Y2CoGe6 (Amm2) by r²SCAN => energy above the convex hull 50 meV per atom, crystal binding energy relative to isolated atoms 4.50 eV per atom, DOS at E_F 0.43 per eV per atom, bare linear specific-heat coefficient γ_b 9.00 mJ/(mol K²), crystal density 6.48 g/cm³
Ni3Cu (#25) by r²SCAN => energy above the convex hull 65 meV per atom, crystal binding energy relative to isolated atoms 4.40 eV per atom, DOS at E_F 0.90 per eV per atom, bare linear specific-heat coefficient γ_b 8.48 mJ/(mol K²), crystal density 9.26 g/cm³
MoCoSi (P21/m) by r²SCAN => energy above the convex hull 47 meV per atom, crystal binding energy relative to isolated atoms 5.39 eV per atom, DOS at E_F 0.56 per eV per atom, bare linear specific-heat coefficient γ_b 3.96 mJ/(mol K²), crystal density 8.12 g/cm³
VRh2Ir (#63) by r²SCAN => energy above the convex hull 0.0 meV per atom, crystal binding energy relative to isolated atoms 6.14 eV per atom, DOS at E_F 0.48 per eV per atom, bare linear specific-heat coefficient γ_b 4.52 mJ/(mol K²), crystal density 13.77 g/cm³, ΔE_f with SOC -0.473 eV per atom
BiPtTe (P213) by r2SCAN+rVV10 => energy above the convex hull 0.0 meV per atom, crystal binding energy relative to isolated atoms 4.09 eV per atom, DOS at E_F 0.46 per eV per atom, bare linear specific-heat coefficient γ_b 3.27 mJ/(mol K²), crystal density 11.8 g/cm³, ΔE_f with SOC -0.300 eV per atom [measured: BiPtTe (maslovite, Pa-3): density 11.81 g/cm³ (calculated from X-ray cell)]
BaRh6Ge4 (#187) by r²SCAN => energy above the convex hull 7 meV per atom, crystal binding energy relative to isolated atoms 5.19 eV per atom, DOS at E_F 0.37 per eV per atom, bare linear specific-heat coefficient γ_b 9.6 mJ/(mol K²), crystal density 9.79 g/cm³
Ba2Au3Al4Ge (#115) by r²SCAN => energy above the convex hull 54 meV per atom, crystal binding energy relative to isolated atoms 3.85 eV per atom, DOS at E_F 0.52 per eV per atom, bare linear specific-heat coefficient γ_b 12.2 mJ/(mol K²), crystal density 7.68 g/cm³, ΔE_f with SOC -0.616 eV per atom
FeNiRh2 (#139) by r²SCAN => energy above the convex hull 52 meV per atom, crystal binding energy relative to isolated atoms 5.13 eV per atom, DOS at E_F 0.62 per eV per atom, bare linear specific-heat coefficient γ_b 5.84 mJ/(mol K²), crystal density 10.47 g/cm³
LuFe6Ga6 (Immm) by r²SCAN => energy above the convex hull 0.0 meV per atom, crystal binding energy relative to isolated atoms 4.07 eV per atom, DOS at E_F 0.39 per eV per atom, bare linear specific-heat coefficient γ_b 12.1 mJ/(mol K²), crystal density 8.46 g/cm³
TaVCo2 (#123) by r²SCAN => energy above the convex hull 31 meV per atom, crystal binding energy relative to isolated atoms 5.68 eV per atom, DOS at E_F 0.47 per eV per atom, bare linear specific-heat coefficient γ_b 4.44 mJ/(mol K²), crystal density 10.91 g/cm³, ΔE_f with SOC -0.167 eV per atom
Cs6K7 (#194) by r²SCAN => energy above the convex hull 2 meV per atom, crystal binding energy relative to isolated atoms 0.78 eV per atom, DOS at E_F 0.91 per eV per atom, bare linear specific-heat coefficient γ_b 27.8 mJ/(mol K²), crystal density 1.40 g/cm³
Mn2CrSe4 (P-1) by r²SCAN => energy above the convex hull 58 meV per atom, crystal binding energy relative to isolated atoms 3.67 eV per atom, DOS at E_F 0.16 per eV per atom, bare linear specific-heat coefficient γ_b 2.59 mJ/(mol K²), crystal density 5.61 g/cm³
CrAm3N5 (#140) by r²SCAN => energy above the convex hull 0.0 meV per atom, crystal binding energy relative to isolated atoms 4.94 eV per atom, DOS at E_F 0.51 per eV per atom, bare linear specific-heat coefficient γ_b 10.80 mJ/(mol K²), crystal density 11.91 g/cm³, ΔE_f with SOC -1.192 eV per atom
ZrTaC2 (#166) by r²SCAN => energy above the convex hull 0.0 meV per atom, crystal binding energy relative to isolated atoms 8.12 eV per atom, DOS at E_F 0.27 per eV per atom, bare linear specific-heat coefficient γ_b 2.60 mJ/(mol K²), crystal density 10.26 g/cm³, ΔE_f with SOC -0.893 eV per atom
SrIn (Pmma) by r²SCAN => energy above the convex hull 21 meV per atom, crystal binding energy relative to isolated atoms 2.64 eV per atom, DOS at E_F 0.45 per eV per atom, bare linear specific-heat coefficient γ_b 2.10 mJ/(mol K²), crystal density 5.09 g/cm³
Ba3Au4In2Ga2 (P-3m1) by r²SCAN => energy above the convex hull 103 meV per atom, crystal binding energy relative to isolated atoms 3.36 eV per atom, DOS at E_F 0.52 per eV per atom, bare linear specific-heat coefficient γ_b 13.6 mJ/(mol K²), crystal density 8.25 g/cm³, ΔE_f with SOC -0.611 eV per atom
Mg2Rh2In (#71) by r²SCAN => energy above the convex hull 114 meV per atom, crystal binding energy relative to isolated atoms 3.75 eV per atom, DOS at E_F 0.30 per eV per atom, bare linear specific-heat coefficient γ_b 3.50 mJ/(mol K²), crystal density 6.90 g/cm³
LaMg4Ir2 (#136) by r²SCAN => energy above the convex hull 43 meV per atom, crystal binding energy relative to isolated atoms 4.01 eV per atom, DOS at E_F 0.33 per eV per atom, bare linear specific-heat coefficient γ_b 5.39 mJ/(mol K²), crystal density 7.23 g/cm³, ΔE_f with SOC -0.419 eV per atom
nickel monoboride (NiB) (#19) by r²SCAN => energy above the convex hull 108 meV per atom, crystal binding energy relative to isolated atoms 5.56 eV per atom, DOS at E_F 0.42 per eV per atom, bare linear specific-heat coefficient γ_b 1.96 mJ/(mol K²), crystal density 7.35 g/cm³ [measured: NiB (CrB type, Cmcm): density 7.13 g/cm³]
Ba2IrN (#123) by r2SCAN+rVV10 => energy above the convex hull 0.0 meV per atom, crystal binding energy relative to isolated atoms 4.82 eV per atom, DOS at E_F 0.75 per eV per atom, bare linear specific-heat coefficient γ_b 7.04 mJ/(mol K²), crystal density 6.56 g/cm³, ΔE_f with SOC -0.604 eV per atom
CaPd8Pt4 (#139) by r²SCAN => energy above the convex hull 48 meV per atom, crystal binding energy relative to isolated atoms 4.65 eV per atom, DOS at E_F 1.11 per eV per atom, bare linear specific-heat coefficient γ_b 33.9 mJ/(mol K²), crystal density 12.89 g/cm³, ΔE_f with SOC -0.218 eV per atom
Sc3Fe (#62) by r²SCAN => energy above the convex hull 111 meV per atom, crystal binding energy relative to isolated atoms 4.14 eV per atom, DOS at E_F 0.55 per eV per atom, bare linear specific-heat coefficient γ_b 5.20 mJ/(mol K²), crystal density 3.81 g/cm³
ordered Sr0.5Ca0.5Sn3 (#166) by r²SCAN => energy above the convex hull 73 meV per atom, crystal binding energy relative to isolated atoms 3.29 eV per atom, DOS at E_F 0.41 per eV per atom, bare linear specific-heat coefficient γ_b 3.84 mJ/(mol K²), crystal density 6.08 g/cm³, ΔE_f with SOC -0.359 eV per atom
Ba8Pd2Cu (C2/m) by r2SCAN+rVV10 => energy above the convex hull 78 meV per atom, crystal binding energy relative to isolated atoms 2.96 eV per atom, DOS at E_F 0.61 per eV per atom, bare linear specific-heat coefficient γ_b 15.7 mJ/(mol K²), crystal density 4.30 g/cm³
Sr3Bi2F (#62) by r2SCAN+rVV10 => energy above the convex hull 47 meV per atom, crystal binding energy relative to isolated atoms 3.82 eV per atom, DOS at E_F 0.21 per eV per atom, bare linear specific-heat coefficient γ_b 2.94 mJ/(mol K²), crystal density 5.95 g/cm³, ΔE_f with SOC -1.855 eV per atom
Ti3CS3 (#11) by r²SCAN => energy above the convex hull 50 meV per atom, crystal binding energy relative to isolated atoms 5.80 eV per atom, DOS at E_F 0.27 per eV per atom, bare linear specific-heat coefficient γ_b 4.48 mJ/(mol K²), crystal density 3.92 g/cm³
In2AlSe4 (I-42m) by r2SCAN+rVV10 => energy above the convex hull 101 meV per atom, crystal binding energy relative to isolated atoms 3.53 eV per atom, DOS at E_F 0.34 per eV per atom, bare linear specific-heat coefficient γ_b 5.67 mJ/(mol K²), crystal density 4.79 g/cm³
TaIrGa (#189) by r²SCAN => energy above the convex hull 0.0 meV per atom, crystal binding energy relative to isolated atoms 6.59 eV per atom, DOS at E_F 0.35 per eV per atom, bare linear specific-heat coefficient γ_b 2.46 mJ/(mol K²), crystal density 15.91 g/cm³, ΔE_f with SOC -0.614 eV per atom
safflorite (cobalt diarsenide) (CoAs2) (#58) by r²SCAN => energy above the convex hull 20 meV per atom, crystal binding energy relative to isolated atoms 3.75 eV per atom, DOS at E_F 0.28 per eV per atom, bare linear specific-heat coefficient γ_b 1.98 mJ/(mol K²), crystal density 7.53 g/cm³ [measured: density 7.2 g/cm³ (safflorite, orthorhombic, mineral, specific gravity)]
Nb2V3Ga (#166) by r²SCAN => energy above the convex hull 33 meV per atom, crystal binding energy relative to isolated atoms 5.14 eV per atom, DOS at E_F 0.98 per eV per atom, bare linear specific-heat coefficient γ_b 13.92 mJ/(mol K²), crystal density 7.51 g/cm³
SrCu2Sn2 (C2/m) by r²SCAN => energy above the convex hull 0.0 meV per atom, crystal binding energy relative to isolated atoms 3.60 eV per atom, DOS at E_F 0.37 per eV per atom, bare linear specific-heat coefficient γ_b 4.35 mJ/(mol K²), crystal density 6.72 g/cm³, ΔE_f with SOC -0.374 eV per atom
Hf7As4 (#12) by r²SCAN => energy above the convex hull 5 meV per atom, crystal binding energy relative to isolated atoms 6.04 eV per atom, DOS at E_F 0.44 per eV per atom, bare linear specific-heat coefficient γ_b 11.4 mJ/(mol K²), crystal density 12.22 g/cm³, ΔE_f with SOC -0.954 eV per atom